Computed values

- tetragonal CuNaO (#139), positive charge carriers (holes): r2SCAN + SOC (remark: The holes are so heavy that they may hop rather than move in bands, which the calculation assumes) Seebeck coefficient at 300 K (doping 1e+18 per cm³) 723 μV/K, Seebeck coefficient at 300 K (doping 1e+19 per cm³) 525 μV/K, Seebeck coefficient at 300 K (doping 1e+20 per cm³) 333 μV/K, Seebeck coefficient at 300 K (doping 1e+21 per cm³) 169 μV/K